First-principles data

BaMgSiS4 (P21/m), electrons | r²SCAN+SOC | Seebeck coefficient at 900 K and a carrier concentration of 1e+18 cm⁻³: -761 μV K⁻¹ | Seebeck coefficient at 900 K and a carrier concentration of 1e+19 cm⁻³: -562 μV K⁻¹ | Seebeck coefficient at 900 K and a carrier concentration of 1e+20 cm⁻³: -364 μV K⁻¹ | Seebeck coefficient at 900 K and a carrier concentration of 1e+21 cm⁻³: -170 μV K⁻¹
NiTmSb (F-43m), hole transport | HSE06 | Seebeck coefficient at 900 K and a carrier concentration of 1e+18 cm⁻³: 69 μV K⁻¹ | Seebeck coefficient at 900 K and a carrier concentration of 1e+19 cm⁻³: 164 μV K⁻¹ | Seebeck coefficient at 900 K and a carrier concentration of 1e+20 cm⁻³: 194 μV K⁻¹ | Seebeck coefficient at 900 K and a carrier concentration of 1e+21 cm⁻³: 68 μV K⁻¹
ordered CdTe0.5S0.5 (P-4m2), CB electrons | HSE06+SOC | Seebeck coefficient at 900 K and a carrier concentration of 1e+18 cm⁻³: -385 μV K⁻¹ | Seebeck coefficient at 900 K and a carrier concentration of 1e+19 cm⁻³: -199 μV K⁻¹ | Seebeck coefficient at 900 K and a carrier concentration of 1e+20 cm⁻³: -71 μV K⁻¹
ordered Mg0.75Cd0.125Zn0.125O (P4/mmm), hole transport | HSE06+SOC | Seebeck coefficient at 900 K and a carrier concentration of 1e+18 cm⁻³: 607 μV K⁻¹ | Seebeck coefficient at 900 K and a carrier concentration of 1e+19 cm⁻³: 409 μV K⁻¹ | Seebeck coefficient at 900 K and a carrier concentration of 1e+20 cm⁻³: 212 μV K⁻¹ | Seebeck coefficient at 900 K and a carrier concentration of 1e+21 cm⁻³: 69 μV K⁻¹
MgSrBaSb2 (Cmc21), CB electrons | HSE06+SOC | Seebeck coefficient at 900 K and a carrier concentration of 1e+18 cm⁻³: -494 μV K⁻¹ | Seebeck coefficient at 900 K and a carrier concentration of 1e+19 cm⁻³: -322 μV K⁻¹ | Seebeck coefficient at 900 K and a carrier concentration of 1e+20 cm⁻³: -146 μV K⁻¹
Nb3PbS6 (P63/mcm), CB electrons | r²SCAN+SOC (remark: The undoped crystal's own electrons and holes change the coefficient by 10 μV/K or more up to 10²¹ per cm³ at 300 K, up to 10²¹ at 600 K and up to 10²¹ at 900 K, and the second set's often at heavier doping and lower temperature too. Those values, of which some even have their sign reversed, hang on the overlap, and on giving electrons and holes the same relaxation time. r2SCAN can close a real gap. HSE06 gives these bands no gap) | Seebeck coefficient at 900 K and a carrier concentration of 1e+18 cm⁻³: 41 μV K⁻¹ | Seebeck coefficient at 900 K and a carrier concentration of 1e+19 cm⁻³: 41 μV K⁻¹ | Seebeck coefficient at 900 K and a carrier concentration of 1e+20 cm⁻³: 42 μV K⁻¹ | Seebeck coefficient at 900 K and a carrier concentration of 1e+21 cm⁻³: 52 μV K⁻¹
ordered HgSe0.5S0.5 (I-42d), CB electrons | HSE06+SOC | Seebeck coefficient at 900 K and a carrier concentration of 1e+18 cm⁻³: -65 μV K⁻¹ | Seebeck coefficient at 900 K and a carrier concentration of 1e+19 cm⁻³: -88 μV K⁻¹
Ca2N2F (C2/c), CB electrons | r²SCAN+SOC (remark: The undoped crystal's own electrons and holes change the coefficient by 10 μV/K or more up to 10²¹ per cm³ at 300 K, up to 10²¹ at 600 K and up to 10²¹ at 900 K, and the second set's often at heavier doping and lower temperature too. Those values, of which some even have their sign reversed, hang on the overlap, and on giving electrons and holes the same relaxation time. r2SCAN can close a real gap. HSE06 gives these bands no gap) | Seebeck coefficient at 900 K and a carrier concentration of 1e+18 cm⁻³: -3 μV K⁻¹ | Seebeck coefficient at 900 K and a carrier concentration of 1e+19 cm⁻³: -3 μV K⁻¹ | Seebeck coefficient at 900 K and a carrier concentration of 1e+20 cm⁻³: -2 μV K⁻¹ | Seebeck coefficient at 900 K and a carrier concentration of 1e+21 cm⁻³: 5 μV K⁻¹
LaSi3N5 (P212121), CB electrons | r²SCAN+SOC | Seebeck coefficient at 900 K and a carrier concentration of 1e+18 cm⁻³: -806 μV K⁻¹ | Seebeck coefficient at 900 K and a carrier concentration of 1e+19 cm⁻³: -607 μV K⁻¹ | Seebeck coefficient at 900 K and a carrier concentration of 1e+20 cm⁻³: -409 μV K⁻¹ | Seebeck coefficient at 900 K and a carrier concentration of 1e+21 cm⁻³: -211 μV K⁻¹
Au2SrGeSe4 (I222), CB electrons | r²SCAN+SOC (remark: The undoped crystal's own electrons and holes change the coefficient by 10 μV/K or more up to 10¹⁸ per cm³ at 900 K, and the second set's often at heavier doping and lower temperature too. Those values hang on the gap, and on giving electrons and holes the same relaxation time. r2SCAN usually makes a gap too narrow. HSE06 gives these bands a gap of 1.11 eV) | Seebeck coefficient at 900 K and a carrier concentration of 1e+18 cm⁻³: -311 μV K⁻¹ | Seebeck coefficient at 900 K and a carrier concentration of 1e+19 cm⁻³: -392 μV K⁻¹ | Seebeck coefficient at 900 K and a carrier concentration of 1e+20 cm⁻³: -216 μV K⁻¹ | Seebeck coefficient at 900 K and a carrier concentration of 1e+21 cm⁻³: -93 μV K⁻¹
CaSbAsO6 (P-31c), CB electrons | r²SCAN+SOC | Seebeck coefficient at 900 K and a carrier concentration of 1e+18 cm⁻³: -536 μV K⁻¹ | Seebeck coefficient at 900 K and a carrier concentration of 1e+19 cm⁻³: -339 μV K⁻¹ | Seebeck coefficient at 900 K and a carrier concentration of 1e+20 cm⁻³: -159 μV K⁻¹
Si(CN2)2 (silicon dicarbodiimide) (Pn-3m), hole transport | HSE06+SOC | Seebeck coefficient at 900 K and a carrier concentration of 1e+18 cm⁻³: 802 μV K⁻¹ | Seebeck coefficient at 900 K and a carrier concentration of 1e+19 cm⁻³: 603 μV K⁻¹ | Seebeck coefficient at 900 K and a carrier concentration of 1e+20 cm⁻³: 405 μV K⁻¹ | Seebeck coefficient at 900 K and a carrier concentration of 1e+21 cm⁻³: 206 μV K⁻¹
Tl4GeS4 (Cc), hole transport | HSE06+SOC | Seebeck coefficient at 900 K and a carrier concentration of 1e+18 cm⁻³: 739 μV K⁻¹ | Seebeck coefficient at 900 K and a carrier concentration of 1e+19 cm⁻³: 540 μV K⁻¹ | Seebeck coefficient at 900 K and a carrier concentration of 1e+20 cm⁻³: 341 μV K⁻¹ | Seebeck coefficient at 900 K and a carrier concentration of 1e+21 cm⁻³: 138 μV K⁻¹
HfSr6O8 (Fm-3m), hole transport | HSE06+SOC | Seebeck coefficient at 900 K and a carrier concentration of 1e+18 cm⁻³: 882 μV K⁻¹ | Seebeck coefficient at 900 K and a carrier concentration of 1e+19 cm⁻³: 684 μV K⁻¹ | Seebeck coefficient at 900 K and a carrier concentration of 1e+20 cm⁻³: 486 μV K⁻¹ | Seebeck coefficient at 900 K and a carrier concentration of 1e+21 cm⁻³: 288 μV K⁻¹
La2O2(CN2) (P-3m1), holes | r²SCAN+SOC | Seebeck coefficient at 900 K and a carrier concentration of 1e+18 cm⁻³: 869 μV K⁻¹ | Seebeck coefficient at 900 K and a carrier concentration of 1e+19 cm⁻³: 671 μV K⁻¹ | Seebeck coefficient at 900 K and a carrier concentration of 1e+20 cm⁻³: 472 μV K⁻¹ | Seebeck coefficient at 900 K and a carrier concentration of 1e+21 cm⁻³: 272 μV K⁻¹
Sn2BaO3 (C2/c), hole transport | r²SCAN+SOC | Seebeck coefficient at 900 K and a carrier concentration of 1e+18 cm⁻³: 666 μV K⁻¹ | Seebeck coefficient at 900 K and a carrier concentration of 1e+19 cm⁻³: 473 μV K⁻¹ | Seebeck coefficient at 900 K and a carrier concentration of 1e+20 cm⁻³: 276 μV K⁻¹ | Seebeck coefficient at 900 K and a carrier concentration of 1e+21 cm⁻³: 99 μV K⁻¹
Ca3(AsO4)2 (tricalcium arsenate) (R-3m), hole transport | HSE06+SOC | Seebeck coefficient at 900 K and a carrier concentration of 1e+18 cm⁻³: 860 μV K⁻¹ | Seebeck coefficient at 900 K and a carrier concentration of 1e+19 cm⁻³: 662 μV K⁻¹ | Seebeck coefficient at 900 K and a carrier concentration of 1e+20 cm⁻³: 464 μV K⁻¹ | Seebeck coefficient at 900 K and a carrier concentration of 1e+21 cm⁻³: 268 μV K⁻¹
MoO3-II (P21/m), holes | HSE06+SOC | Seebeck coefficient at 900 K and a carrier concentration of 1e+18 cm⁻³: 779 μV K⁻¹ | Seebeck coefficient at 900 K and a carrier concentration of 1e+19 cm⁻³: 580 μV K⁻¹ | Seebeck coefficient at 900 K and a carrier concentration of 1e+20 cm⁻³: 382 μV K⁻¹ | Seebeck coefficient at 900 K and a carrier concentration of 1e+21 cm⁻³: 188 μV K⁻¹
AlYS3 (Pnma), CB electrons | r²SCAN+SOC | Seebeck coefficient at 900 K and a carrier concentration of 1e+18 cm⁻³: -750 μV K⁻¹ | Seebeck coefficient at 900 K and a carrier concentration of 1e+19 cm⁻³: -552 μV K⁻¹ | Seebeck coefficient at 900 K and a carrier concentration of 1e+20 cm⁻³: -355 μV K⁻¹ | Seebeck coefficient at 900 K and a carrier concentration of 1e+21 cm⁻³: -165 μV K⁻¹
SnNb2O6 (tin niobate) (R3), CB electrons | HSE06+SOC (remark: The electrons are so heavy that they may hop rather than move in bands, which the calculation assumes) | Seebeck coefficient at 900 K and a carrier concentration of 1e+18 cm⁻³: -783 μV K⁻¹ | Seebeck coefficient at 900 K and a carrier concentration of 1e+19 cm⁻³: -584 μV K⁻¹ | Seebeck coefficient at 900 K and a carrier concentration of 1e+20 cm⁻³: -386 μV K⁻¹ | Seebeck coefficient at 900 K and a carrier concentration of 1e+21 cm⁻³: -185 μV K⁻¹
SrHI (strontium hydride iodide) (P4/nmm), hole transport | HSE06+SOC | Seebeck coefficient at 900 K and a carrier concentration of 1e+18 cm⁻³: 615 μV K⁻¹ | Seebeck coefficient at 900 K and a carrier concentration of 1e+19 cm⁻³: 418 μV K⁻¹ | Seebeck coefficient at 900 K and a carrier concentration of 1e+20 cm⁻³: 229 μV K⁻¹ | Seebeck coefficient at 900 K and a carrier concentration of 1e+21 cm⁻³: 95 μV K⁻¹
Bi2RuNiZr2 (I-42d), hole transport | r²SCAN+SOC (remark: The undoped crystal's own electrons and holes change the coefficient by 10 μV/K or more up to 10¹⁸ per cm³ at 600 K and up to 10¹⁹ at 900 K, and the second set's often at heavier doping and lower temperature too. Those values, of which some even have their sign reversed, hang on the gap, and on giving electrons and holes the same relaxation time. HSE06 gives these bands a gap of 0.67 eV) | Seebeck coefficient at 900 K and a carrier concentration of 1e+18 cm⁻³: -22 μV K⁻¹ | Seebeck coefficient at 900 K and a carrier concentration of 1e+19 cm⁻³: 229 μV K⁻¹ | Seebeck coefficient at 900 K and a carrier concentration of 1e+20 cm⁻³: 343 μV K⁻¹ | Seebeck coefficient at 900 K and a carrier concentration of 1e+21 cm⁻³: 187 μV K⁻¹
ZnSeO3 (Pnma), holes | r²SCAN+SOC | Seebeck coefficient at 900 K and a carrier concentration of 1e+18 cm⁻³: 837 μV K⁻¹ | Seebeck coefficient at 900 K and a carrier concentration of 1e+19 cm⁻³: 639 μV K⁻¹ | Seebeck coefficient at 900 K and a carrier concentration of 1e+20 cm⁻³: 441 μV K⁻¹ | Seebeck coefficient at 900 K and a carrier concentration of 1e+21 cm⁻³: 247 μV K⁻¹
spinel Rh2MgO4, CB electrons | r²SCAN+SOC | Seebeck coefficient at 900 K and a carrier concentration of 1e+18 cm⁻³: -738 μV K⁻¹ | Seebeck coefficient at 900 K and a carrier concentration of 1e+19 cm⁻³: -540 μV K⁻¹ | Seebeck coefficient at 900 K and a carrier concentration of 1e+20 cm⁻³: -344 μV K⁻¹ | Seebeck coefficient at 900 K and a carrier concentration of 1e+21 cm⁻³: -161 μV K⁻¹
chalcopyrite BeSiAs2 (I-42d), holes | r²SCAN+SOC | Seebeck coefficient at 900 K and a carrier concentration of 1e+18 cm⁻³: 634 μV K⁻¹ | Seebeck coefficient at 900 K and a carrier concentration of 1e+19 cm⁻³: 441 μV K⁻¹ | Seebeck coefficient at 900 K and a carrier concentration of 1e+20 cm⁻³: 253 μV K⁻¹ | Seebeck coefficient at 900 K and a carrier concentration of 1e+21 cm⁻³: 106 μV K⁻¹
TiGa2O5 (P21), hole transport | HSE06+SOC | Seebeck coefficient at 900 K and a carrier concentration of 1e+18 cm⁻³: 789 μV K⁻¹ | Seebeck coefficient at 900 K and a carrier concentration of 1e+19 cm⁻³: 591 μV K⁻¹ | Seebeck coefficient at 900 K and a carrier concentration of 1e+20 cm⁻³: 394 μV K⁻¹ | Seebeck coefficient at 900 K and a carrier concentration of 1e+21 cm⁻³: 208 μV K⁻¹
vacancy-ordered double perovskite cesium hexachlorozirconate, hole transport | r²SCAN+SOC | Seebeck coefficient at 900 K and a carrier concentration of 1e+18 cm⁻³: 841 μV K⁻¹ | Seebeck coefficient at 900 K and a carrier concentration of 1e+19 cm⁻³: 642 μV K⁻¹ | Seebeck coefficient at 900 K and a carrier concentration of 1e+20 cm⁻³: 444 μV K⁻¹ | Seebeck coefficient at 900 K and a carrier concentration of 1e+21 cm⁻³: 247 μV K⁻¹
SnZn2Te4 (P-42m), hole transport | HSE06+SOC | Seebeck coefficient at 900 K and a carrier concentration of 1e+18 cm⁻³: -93 μV K⁻¹ | Seebeck coefficient at 900 K and a carrier concentration of 1e+19 cm⁻³: 44 μV K⁻¹ | Seebeck coefficient at 900 K and a carrier concentration of 1e+20 cm⁻³: 225 μV K⁻¹ | Seebeck coefficient at 900 K and a carrier concentration of 1e+21 cm⁻³: 110 μV K⁻¹
orthorhombic silicon diselenide (Ibam), hole transport | HSE06+SOC | Seebeck coefficient at 900 K and a carrier concentration of 1e+18 cm⁻³: 736 μV K⁻¹ | Seebeck coefficient at 900 K and a carrier concentration of 1e+19 cm⁻³: 537 μV K⁻¹ | Seebeck coefficient at 900 K and a carrier concentration of 1e+20 cm⁻³: 340 μV K⁻¹ | Seebeck coefficient at 900 K and a carrier concentration of 1e+21 cm⁻³: 148 μV K⁻¹
low-temperature monoclinic barium bismuthate (P21/c), CB electrons | HSE06+SOC | Seebeck coefficient at 900 K and a carrier concentration of 1e+18 cm⁻³: -177 μV K⁻¹ | Seebeck coefficient at 900 K and a carrier concentration of 1e+19 cm⁻³: -317 μV K⁻¹ | Seebeck coefficient at 900 K and a carrier concentration of 1e+20 cm⁻³: -185 μV K⁻¹
CaSnTeO6 (P312), holes | HSE06+SOC (remark: The holes are so heavy that they may hop rather than move in bands, which the calculation assumes) | Seebeck coefficient at 900 K and a carrier concentration of 1e+18 cm⁻³: 895 μV K⁻¹ | Seebeck coefficient at 900 K and a carrier concentration of 1e+19 cm⁻³: 696 μV K⁻¹ | Seebeck coefficient at 900 K and a carrier concentration of 1e+20 cm⁻³: 498 μV K⁻¹ | Seebeck coefficient at 900 K and a carrier concentration of 1e+21 cm⁻³: 301 μV K⁻¹
MoTe4Br (P-1), hole transport | r²SCAN+SOC (remark: The undoped crystal's own electrons and holes change the coefficient by 10 μV/K or more up to 10¹⁹ per cm³ at 900 K, and the second set's often at heavier doping and lower temperature too. Those values, of which some even have their sign reversed, hang on the gap, and on giving electrons and holes the same relaxation time. r2SCAN usually makes a gap too narrow. HSE06 gives these bands a gap of 1.29 eV) | Seebeck coefficient at 900 K and a carrier concentration of 1e+18 cm⁻³: -5 μV K⁻¹ | Seebeck coefficient at 900 K and a carrier concentration of 1e+19 cm⁻³: 484 μV K⁻¹ | Seebeck coefficient at 900 K and a carrier concentration of 1e+20 cm⁻³: 319 μV K⁻¹ | Seebeck coefficient at 900 K and a carrier concentration of 1e+21 cm⁻³: 129 μV K⁻¹